ordered ZnSe0.25Te0.75 (I-42m) by PET-OMAD-S (machine-learned potential) => unit cell volume 424.2 Å³, number of atoms in the cell 16, volume per atom 26.51 Å³
R-niobium pentoxide (C2/m) by DFT-PBEsol => unit cell volume (14 atoms) 194.6 Å³
ordered ZnS0.5Se0.5 (P3m1) by DFT-PBEsol => unit cell volume 82.83 Å³, number of atoms in the cell 4
La2CoRhO6 (R-3) by DFT-r2SCAN => unit cell volume (hexagonal axes, 30 atoms) 363.6 Å³
MgZn3O2S2 (Pmm2) by DFT-PBEsol => unit cell volume (8 atoms) 106.8 Å³
HgPH3 (P21/m) by rVV10 => unit cell volume (10 atoms) 179.2 Å³
Li7N2F (R3m) by DFT-r2SCAN => unit cell volume (hexagonal axes) 277.2 Å³, number of formula units Z 3
LaAgPt2Al2 (Cccm) by mBEEF => unit cell volume 441.7 Å³, number of atoms in the cell 24
TiW (Cmme) by EAM (force field) => unit cell volume (Z = 4) 133.7 Å³
GdCo9Ge4 (I4/mcm) by PBE+U => unit cell volume 729.7 Å³, number of formula units Z 4, volume per atom 13.03 Å³
Na2BaO (I4/mmm) by DFT-r2SCAN => unit cell volume 694.1 Å³, number of formula units Z 6
SnMn3STe3 (P3m1) by SevenNet-l3i5 (machine-learned potential) => unit cell volume 261.8 Å³, number of atoms in the cell 8
Ga2Al2N3P (Cmm2) by DFT-PBEsol => unit cell volume (Z = 2) 207.3 Å³, volume per atom 12.96 Å³
YTlSSe (P-6m2) by DFT-r2SCAN => unit cell volume (Z = 2) 221.0 Å³
Heusler VNi2Sn (Fm-3m) by DFT-PBEsol => unit cell volume (16 atoms) 212.0 Å³
SbBN2 (P-3m1) by DFT (LDA) => unit cell volume (Z = 2) 106.4 Å³
Hf3CN2 (I4/mmm) by DFT-r2SCAN => unit cell volume (Z = 2) 141.7 Å³
Rh2GeAs (Pmc21) by DFT-PBEsol => unit cell volume (8 atoms) 120.5 Å³
TaReSe4 (P2/m) by rev-vdW-DF2 => unit cell volume 125.4 Å³, number of atoms in the cell 6
In2Se3 (Cm) by r2SCAN+rVV10 => unit cell volume 260.0 Å³, number of atoms in the cell 10, volume per atom 26.00 Å³
tin selenide (P4/nmm) by rev-vdW-DF2 => unit cell volume (Z = 2) 110.1 Å³
Zr2NiZn3 (P63/mmc) by PET-OMat-S (machine-learned potential) => unit cell volume (12 atoms) 192.2 Å³, volume per atom 16.02 Å³
Zn(NH3)2Se4 (P21) by r2SCAN+rVV10 => unit cell volume 378.6 Å³, number of atoms in the cell 26
half-Heusler ErAuSn (F-43m) by DFT-PBEsol => unit cell volume 295.2 Å³, number of formula units Z 4, volume per atom 24.60 Å³